ScWMo in Imma
functional: r²SCAN
unscreened Drude plasma frequency ħω_p: 5.45 eV
smallest principal value of unscreened ħω_p: 5.34 eV
ħω of the lowest plasmon: 10.36 eV
α_s (opaque sample): 34 %
VLT (10 nm film): 13 %
spectral extent of optical hyperbolicity: 0.00 eV

monoclinic CuBSe2 in C2/m
functional: r2SCAN+SOC
remark: The undoped crystal's own electrons and holes change the coefficient by 10 μV/K or more up to 10²¹ per cm³ at 300 K, up to 10²¹ at 600 K and up to 10²¹ at 900 K, and the second set's often at heavier doping and lower temperature too. Those values hang on the overlap, and on giving electrons and holes the same relaxation time. r2SCAN can close a real gap
S (undoped, highest-σ direction, 300 K): 15 uV/K
S (undoped, highest-σ direction, 600 K): 20 uV/K
S (undoped, highest-σ direction, 900 K): 19 uV/K
intrinsic S at T = 300 K along the principal axis with the second-largest σ: -6 uV/K
intrinsic S at T = 600 K along the principal axis with the second-largest σ: -14 uV/K
intrinsic S at T = 900 K along the principal axis with the second-largest σ: -20 uV/K

orthorhombic KNaPo in Pnma
functional: r2SCAN+rVV10
electron effective mass m_e* along the c direction: 0.18 mₑ
electron effective mass along the a axis: 0.18 mₑ
conduction-band effective mass along b: 0.19 mₑ

orthorhombic KHgI3·H2O in Pna21
functional: r2SCAN+rVV10 shifted to the HSE06 gap
theoretical absorption onset energy minus bandgap: 0.07 eV
direct absorption edge (α = 10 μm⁻¹): 3.34 eV
coefficient of direct absorption for 589 nm light: 0.00 per μm
photovoltaic efficiency limit of a 0.5 μm film from direct optical transitions: 8.8 %

AlB2-type YSi2(11-20)/BaMg2As2(0001) contact
functional: r2SCAN+rVV10 with HSE06 band edges
remark: this method failed a lab check: a barrier's change between two metals on one substrate
n-type barrier height: 0.71 eV
p-type barrier height: 0.87 eV

monoclinic LaSiTe3 in P21/c
functional: r2SCAN+rVV10
elastic stiffness C46: -0.5 GPa

tetragonal TaPdAl2 in P4/mmm
functional: r²SCAN
CIELAB lightness L*: 77
CIE a*: 2
CIELAB b*: 0.00
chroma in the CIE L*a*b* colour space: 2

K3NbTeS3 in Pm
functional: a fit to the RPA's screening (on r2SCAN's bands)
inverse screening length: 1.17 Å⁻¹

orthorhombic HoFeO3 in Pnma
functional: r2SCAN+U
DOS effective mass m_d* of the conduction band: 3.3 mₑ
effective conduction band density of states (300 K): 1.5e+20 cm^-3
splitting between the lowest CB and the next like-spin CB: 0.01 eV
hole effective mass m_h*: 3.0 mₑ
density of states effective mass of holes: 3.9 mₑ
300 K effective density of valence-band states N_V: 1.9e+20 cm^-3

BeAg2SnTe4 in I-4
functional: HISS+SOC
harmonic mean of the directional hole effective masses: 0.231 mₑ

hexagonal AlHf4N2S in P-6m2
functional: r²SCAN
CIELAB lightness L*: 77
CIE a*: 1
CIELAB b*: -2
chroma in the CIE L*a*b* colour space: 2

orthorhombic Sr2ZnAs in Amm2
functional: r2SCAN+rVV10
elastic stiffness C11: 70.7 GPa
elastic stiffness C12: 26.9 GPa
elastic stiffness C13: 25.4 GPa
elastic stiffness C22: 76.5 GPa
elastic stiffness C23: 20.4 GPa
elastic stiffness C33: 73.5 GPa

monoclinic BaY(PO4)2 in C2/m
functional: HSE
theoretical min. direct gap: 1.97 eV

monoclinic KWF5 in C2/c
functional: r2SCAN+U
largest spin magnetic moment in an atom-centered sphere: 0.90 Bohr magnetons
average spin splitting in the highest 1 eV of occupied states: 0.002 eV
average spin splitting within 1 eV above the conduction band minimum: 0.016 eV
energy change from the most favourable altermagnetic order to the most favourable competing order: 0.0 meV per magnetic atom

rhombohedral LaYTeSe in R3m
functional: r2SCAN+rVV10
Fermi-level DOS including spin-orbit effects: 0.20 per eV per atom

Ti3Zn3O in Fd-3m
functional: r²SCAN
volume-specific absorption cross-section σ_abs/V of a small sphere in H₂O (400–700 nm): 14 μm²/μm³
volume-specific absorption cross-section σ_abs/V of a small sphere in H₂O (700–1350 nm): 5.8 μm²/μm³

Cu2MoSe4 in I-42m
functional: HSE06+SOC
Seebeck coefficient S of the undoped material at 900 K: 365 uV/K

GaAlNBi in P3m1
functional: HSE
remark: doubtful: it includes the strain energy of another functional's geometry
formation enthalpy: -0.07 eV atom⁻¹

tetragonal Ba2PoF2 in I4/mmm
functional: r2SCAN+rVV10
splitting of the top two valence bands: 0.00 eV

rhombohedral Co2GeO4 in R-3m
functional: r2SCAN+U
shear modulus of elasticity: 77.4 GPa
Young's modulus of elasticity: 205 GPa
Poisson ratio: 0.33
theoretical density: 5.84 g/cm^3
hydrostatic bulk modulus: 196 GPa
universal anisotropic index: 0.06
measured: Co2GeO4 (Fd-3m): bulk modulus = 192 GPa

CsBeUN3 in P21/m
functional: r²SCAN
E_above_hull: 25 meV per atom
crystal binding energy relative to isolated atoms: 5.16 eV atom⁻¹
theoretical density: 6.70 g/cm^3
formation enthalpy with spin-orbit coupling: -1.148 eV atom⁻¹

Sr2CaNbO6 in P21/c
functional: r²SCAN
elastic stiffness C11: 191 GPa
elastic stiffness C12: 88.0 GPa
elastic stiffness C13: 77.3 GPa
elastic stiffness C22: 184 GPa
elastic stiffness C23: 70.0 GPa
elastic stiffness C33: 192 GPa

trigonal Ca4Nb2O9 in P-3c1
functional: r²SCAN
optical dielectric constant calculated with r2SCAN: 3.80

sulvanite Cu3NbTe4, free holes
functional: r2SCAN+SOC
remark: The undoped crystal's own electrons and holes change the coefficient by 10 μV/K or more up to 10¹⁸ per cm³ at 900 K, and the second set's often at heavier doping and lower temperature too. Those values hang on the gap, and on giving electrons and holes the same relaxation time. r2SCAN usually makes a gap too narrow. HSE06 gives these bands a gap of 1.41 eV
maximum PF/τ at 300 K with a Seebeck coefficient of at least 100 μV/K in magnitude: 5.5 ×10¹⁰ W/(m K² s)
maximum PF/τ at 600 K with a Seebeck coefficient of at least 100 μV/K in magnitude: 20 ×10¹⁰ W/(m K² s)

calcite-type ZnCO3, copper interstitial defect
functional: HSE
remark: further charges may be stable
(2+/+) level relative to the valence band maximum: 1.08 eV
(2+/+) level's depth below the conduction band minimum: 4.74 eV
(+/0) level relative to the valence band maximum: 4.79 eV
(+/0) level's depth below the conduction band minimum: 1.03 eV
(0/−) level relative to the valence band maximum: 4.91 eV
(0/−) level's depth below the conduction band minimum: 0.92 eV

hexagonal ZrTiCS in P63mc
functional: r²SCAN
product of resistivity and electron mean free path along the least favourable axis: 48.0 ×10⁻¹⁶ Ω m²

SnGeO4 in I-4m2, +2% biaxial strain in the (001) plane
functional: HSE
theoretical smallest valence-to-conduction band gap at the same k-point: 3.670 eV

hexagonal Ca3AgAl3Ge2 in P-62m
functional: r²SCAN
per-atom electron population of the occupied Ge(4p) states: 3.6
E_F-referenced center of mass of the occupied Ge 4p partial DOS: -2.44 eV

glassy Zr0.9La0.1O1.95
functional: r2SCAN+rVV10
remark: a learned potential made the glass
specific heat capacity in the harmonic approximation at 100 K: 0.175 kJ/(kg K)
specific heat capacity in the harmonic approximation at 150 K: 0.274 kJ/(kg K)
specific heat capacity in the harmonic approximation at 200 K: 0.350 kJ/(kg K)
specific heat capacity in the harmonic approximation at 250 K: 0.405 kJ/(kg K)
specific heat capacity in the harmonic approximation at 300 K: 0.445 kJ/(kg K)
specific heat capacity in the harmonic approximation at 400 K: 0.494 kJ/(kg K)

Ba5InGa5 in P-6m2
functional: r²SCAN
shear modulus of elasticity: 17.8 GPa
Young's modulus of elasticity: 43.8 GPa
Poisson ratio: 0.23
theoretical density: 5.37 g/cm^3
hydrostatic bulk modulus: 26.7 GPa
universal anisotropic index: 0.11

Cu2AuIn in P4/mmm
functional: DFT-LDA
electronic DOS in a window of about ±0.2 eV centered on the Fermi energy: 0.262 states/eV per atom
mean Fermi velocity ⟨v_F⟩: 11.20 10⁵ m/s

monoclinic La2AlGe6 in C2/m
functional: r²SCAN
DOS(E_F): 0.26 per eV per atom